1. orthorhombic K₃NaF₄ (Fmm2, No. 42): r2SCAN magnetic moment 0.00 μB per formula unit
2. monoclinic VWO₄ (P2/c, No. 13): HSEsol magnetic moment 0.00 μB per formula unit
3. tetragonal Gd₂O₂Br (I4/mmm, No. 139): r2SCAN+rVV10 magnetic moment 0.00 μB per formula unit
4. monoclinic Mn₁₁CrSe₁₂ (C2/m, No. 12): HSE06 magnetic moment 1.00 μB per formula unit